Computed values

Au6AlGe2 (space group C2/m, monoclinic) was studied in r2SCAN, where its energy above hull equals 115 meV/atom, its cohesive energy equals 3.55 eV/atom, its states at Fermi level equals 0.33 per eV per atom, its unenhanced Sommerfeld coefficient equals 6.93 mJ/(mol K²), its density equals 13.73 g/cm³ and its formation energy with spin-orbit coupling equals -0.009 eV/atom.
Within r2SCAN, AgGeSbO5 (space group C2/c, monoclinic) is found to have a vibrational entropy (50 K) of 17.6 J/(mol K), a vibrational entropy (100 K) of 51.2 J/(mol K), a vibrational entropy (200 K) of 117.6 J/(mol K), a vibrational entropy (298 K) of 172.0 J/(mol K), a vibrational entropy (600 K) of 290.4 J/(mol K) and a vibrational entropy (1000 K) of 386.4 J/(mol K).
Bi3Se4Br (space group C2/m, monoclinic) was studied in r2SCAN+rVV10, where its vibrational entropy (50 K) equals 75.2 J/(mol K), its vibrational entropy (100 K) equals 168.8 J/(mol K), its vibrational entropy (200 K) equals 291.2 J/(mol K), its vibrational entropy (298 K) equals 368.0 J/(mol K), its vibrational entropy (600 K) equals 505.6 J/(mol K) and its vibrational entropy (1000 K) equals 607.2 J/(mol K).
CoPd2Ag (space group P4/mmm, tetragonal) was studied in r2SCAN, where its energy above hull equals 36 meV/atom, its cohesive energy equals 3.96 eV/atom, its states at Fermi level equals 0.74 per eV per atom, its unenhanced Sommerfeld coefficient equals 6.96 mJ/(mol K²) and its density equals 10.7 g/cm³.
Th2O(PO4)2 (space group Cmce, orthorhombic) was studied in r2SCAN, where its isochoric heat capacity (50 K) equals 51 J/(mol K), its isochoric heat capacity (100 K) equals 114 J/(mol K), its isochoric heat capacity (200 K) equals 183 J/(mol K), its isochoric heat capacity (298 K) equals 225 J/(mol K), its isochoric heat capacity (600 K) equals 286 J/(mol K) and its isochoric heat capacity (1000 K) equals 308 J/(mol K).
Ag2NiPbO4 (space group P2/m, monoclinic) (on the lattice of Na2NiPbO4) was studied in PBEsol+DMFT, where its electronic heat capacity coefficient γ equals 11.776 mJ/(mol K²).
PtNi3Al6 (space group P3m1, trigonal) was studied in PBEsol+DMFT, where its electronic heat capacity coefficient γ equals 6.22 mJ/(mol K²).
ScTi3N4 (space group Pm-3m) was studied in PBEsol+DMFT, where its electronic heat capacity coefficient γ equals 8.048 mJ/(mol K²).
Within r2SCAN, NbO2 (space group P-1) is found to have an isochoric heat capacity (50 K) of 6.6 J/(mol K), an isochoric heat capacity (100 K) of 20.7 J/(mol K), an isochoric heat capacity (200 K) of 44.1 J/(mol K), an isochoric heat capacity (298 K) of 56.7 J/(mol K), an isochoric heat capacity (600 K) of 69.3 J/(mol K) and an isochoric heat capacity (1000 K) of 72.9 J/(mol K). In the lab, NbO2 (I41/a) shows a heat capacity of 13.74 cal/(mol K) (298 K).
Within r2SCAN, Au3Ga2 (space group Pnma, orthorhombic) is found to have an energy above hull of 0.0 meV/atom, a cohesive energy of 3.38 eV/atom, a states at Fermi level of 0.25 per eV per atom, an unenhanced Sommerfeld coefficient of 2.90 mJ/(mol K²), a density of 13.44 g/cm³ and a formation energy with spin-orbit coupling of -0.201 eV/atom.
Within r2SCAN, Nb2CrMn (space group P4/mmm, tetragonal) is found to have an energy above hull of 103 meV/atom, a cohesive energy of 4.81 eV/atom, a states at Fermi level of 0.49 per eV per atom, an unenhanced Sommerfeld coefficient of 4.60 mJ/(mol K²) and a density of 8.37 g/cm³.
Within r2SCAN, Ca3MgZn3 (space group P2_1/m, monoclinic) is found to have an energy above hull of 41 meV/atom, a cohesive energy of 1.97 eV/atom, a states at Fermi level of 0.67 per eV per atom, an unenhanced Sommerfeld coefficient of 10.99 mJ/(mol K²) and a density of 2.97 g/cm³.
FeSeS (space group Pmn2_1, orthorhombic) was studied in r2SCAN, where its vibrational entropy (50 K) equals 1.8 J/(mol K), its vibrational entropy (100 K) equals 12.3 J/(mol K), its vibrational entropy (200 K) equals 41.1 J/(mol K), its vibrational entropy (298 K) equals 65.4 J/(mol K), its vibrational entropy (600 K) equals 113.7 J/(mol K) and its vibrational entropy (1000 K) equals 150.9 J/(mol K).
Within r2SCAN, YCu2Zn (space group Pnma) is found to have an energy above hull of 22 meV/atom, a cohesive energy of 3.62 eV/atom, a states at Fermi level of 0.47 per eV per atom, an unenhanced Sommerfeld coefficient of 4.44 mJ/(mol K²) and a density of 7.05 g/cm³.
Within r2SCAN, Sc2Ni (space group Fd-3m, cubic) is found to have a vibrational entropy (50 K) of 11.1 J/(mol K), a vibrational entropy (100 K) of 34.8 J/(mol K), a vibrational entropy (200 K) of 75.0 J/(mol K), a vibrational entropy (298 K) of 102.3 J/(mol K), a vibrational entropy (600 K) of 153.0 J/(mol K) and a vibrational entropy (1000 K) of 190.8 J/(mol K).
Within r2SCAN, Sc3CuO (space group Cmcm, orthorhombic) is found to have a vibrational entropy (50 K) of 8.0 J/(mol K), a vibrational entropy (100 K) of 35.0 J/(mol K), a vibrational entropy (200 K) of 92.0 J/(mol K), a vibrational entropy (298 K) of 134.5 J/(mol K), a vibrational entropy (600 K) of 217.0 J/(mol K) and a vibrational entropy (1000 K) of 279.5 J/(mol K).